{"compound": "NiScGaO4", "space_group": "Imma", "method": "r2SCAN+U", "bulk modulus divided by modulus of rigidity": 2.30, "longitudinal acoustic velocity [km/s]": 7.68, "transverse wave speed c_T [km/s]": 4.03, "Debye sound velocity v_D [km/s]": 4.51, "T_Debye [K]": 607, "minimum lattice thermal conductivity κ_min [W/mK]": 1.8}
{"compound": "θ-Fe4Al13", "method": "DFT-r2SCAN", "remark": "metallic, and in good metals electrons carry most of the heat", "bulk modulus divided by modulus of rigidity": 1.50, "longitudinal acoustic velocity [km/s]": 7.77, "transverse wave speed c_T [km/s]": 4.62, "Debye sound velocity v_D [km/s]": 5.11, "T_Debye [K]": 630, "minimum lattice thermal conductivity κ_min [W/mK]": 1.6}
{"compound": "Cs3Fe2F9", "space_group": "No. 194", "method": "r2SCAN+U", "bulk modulus divided by modulus of rigidity": 2.04, "longitudinal acoustic velocity [km/s]": 3.04, "transverse wave speed c_T [km/s]": 1.65, "Debye sound velocity v_D [km/s]": 1.85, "T_Debye [K]": 208, "minimum lattice thermal conductivity κ_min [W/mK]": 0.51}
{"compound": "SrPd4Al6", "space_group": "P-6m2", "method": "DFT-r2SCAN", "remark": "metallic, and in good metals electrons carry most of the heat", "bulk modulus divided by modulus of rigidity": 2.35, "longitudinal acoustic velocity [km/s]": 5.51, "transverse wave speed c_T [km/s]": 2.87, "Debye sound velocity v_D [km/s]": 3.21, "T_Debye [K]": 371, "minimum lattice thermal conductivity κ_min [W/mK]": 0.94}
{"compound": "Mn6Si2B", "space_group": "No. 189", "method": "DFT-r2SCAN", "remark": "metallic, and in good metals electrons carry most of the heat", "bulk modulus divided by modulus of rigidity": 1.29, "longitudinal acoustic velocity [km/s]": 6.66, "transverse wave speed c_T [km/s]": 4.11, "Debye sound velocity v_D [km/s]": 4.54, "T_Debye [K]": 591, "minimum lattice thermal conductivity κ_min [W/mK]": 1.6}
{"compound": "La6N5", "space_group": "No. 12", "method": "DFT-r2SCAN", "remark": "metallic, and in good metals electrons carry most of the heat", "bulk modulus divided by modulus of rigidity": 1.71, "longitudinal acoustic velocity [km/s]": 4.93, "transverse wave speed c_T [km/s]": 2.83, "Debye sound velocity v_D [km/s]": 3.14, "T_Debye [K]": 343, "minimum lattice thermal conductivity κ_min [W/mK]": 0.79}
{"compound": "Cu3Au2", "space_group": "No. 12", "method": "DFT-r2SCAN", "remark": "metallic, and in good metals electrons carry most of the heat", "bulk modulus divided by modulus of rigidity": 4.69, "longitudinal acoustic velocity [km/s]": 3.82, "transverse wave speed c_T [km/s]": 1.56, "Debye sound velocity v_D [km/s]": 1.76, "T_Debye [K]": 218, "minimum lattice thermal conductivity κ_min [W/mK]": 0.66}
{"compound": "Y2Zn12Al5", "space_group": "No. 166", "method": "DFT-r2SCAN", "remark": "metallic, and in good metals electrons carry most of the heat", "bulk modulus divided by modulus of rigidity": 2.42, "longitudinal acoustic velocity [km/s]": 4.83, "transverse wave speed c_T [km/s]": 2.49, "Debye sound velocity v_D [km/s]": 2.79, "T_Debye [K]": 329, "minimum lattice thermal conductivity κ_min [W/mK]": 0.86}
{"compound": "BaCaMgSbP", "space_group": "No. 36", "method": "r2SCAN+rVV10", "bulk modulus divided by modulus of rigidity": 1.70, "longitudinal acoustic velocity [km/s]": 4.35, "transverse wave speed c_T [km/s]": 2.50, "Debye sound velocity v_D [km/s]": 2.77, "T_Debye [K]": 265, "minimum lattice thermal conductivity κ_min [W/mK]": 0.54}
{"compound": "PtTe2", "space_group": "No. 63", "method": "r2SCAN+rVV10", "remark": "metallic, and in good metals electrons carry most of the heat", "bulk modulus divided by modulus of rigidity": 1.74, "longitudinal acoustic velocity [km/s]": 3.46, "transverse wave speed c_T [km/s]": 1.97, "Debye sound velocity v_D [km/s]": 2.19, "T_Debye [K]": 224, "minimum lattice thermal conductivity κ_min [W/mK]": 0.48}
{"compound": "SrCaY2In4", "space_group": "No. 166", "method": "DFT-r2SCAN", "remark": "metallic, and in good metals electrons carry most of the heat", "bulk modulus divided by modulus of rigidity": 2.05, "longitudinal acoustic velocity [km/s]": 3.74, "transverse wave speed c_T [km/s]": 2.04, "Debye sound velocity v_D [km/s]": 2.27, "T_Debye [K]": 222, "minimum lattice thermal conductivity κ_min [W/mK]": 0.47}
{"compound": "1T-CrS2", "method": "r2SCAN+rVV10", "remark": "metallic, and in good metals electrons carry most of the heat", "bulk modulus divided by modulus of rigidity": 1.87, "longitudinal acoustic velocity [km/s]": 5.08, "transverse wave speed c_T [km/s]": 2.84, "Debye sound velocity v_D [km/s]": 3.16, "T_Debye [K]": 364, "minimum lattice thermal conductivity κ_min [W/mK]": 0.90}
{"compound": "V4Cr3Pt", "space_group": "No. 123", "method": "DFT-r2SCAN", "remark": "metallic, and in good metals electrons carry most of the heat", "bulk modulus divided by modulus of rigidity": 1.56, "longitudinal acoustic velocity [km/s]": 5.60, "transverse wave speed c_T [km/s]": 3.29, "Debye sound velocity v_D [km/s]": 3.65, "T_Debye [K]": 460, "minimum lattice thermal conductivity κ_min [W/mK]": 1.2}
{"compound": "KSbP2Se6", "space_group": "P21", "method": "r2SCAN+rVV10", "bulk modulus divided by modulus of rigidity": 1.92, "longitudinal acoustic velocity [km/s]": 2.74, "transverse wave speed c_T [km/s]": 1.52, "Debye sound velocity v_D [km/s]": 1.69, "T_Debye [K]": 167, "minimum lattice thermal conductivity κ_min [W/mK]": 0.35}
{"compound": "C8H6N6O5", "space_group": "No. 2", "method": "r2SCAN+rVV10", "bulk modulus divided by modulus of rigidity": 2.91, "longitudinal acoustic velocity [km/s]": 3.39, "transverse wave speed c_T [km/s]": 1.65, "Debye sound velocity v_D [km/s]": 1.85, "T_Debye [K]": 256, "minimum lattice thermal conductivity κ_min [W/mK]": 0.80}
{"compound": "La2Mg3Al", "space_group": "No. 166", "method": "DFT-r2SCAN", "remark": "metallic, and in good metals electrons carry most of the heat", "bulk modulus divided by modulus of rigidity": 1.62, "longitudinal acoustic velocity [km/s]": 4.51, "transverse wave speed c_T [km/s]": 2.62, "Debye sound velocity v_D [km/s]": 2.91, "T_Debye [K]": 291, "minimum lattice thermal conductivity κ_min [W/mK]": 0.61}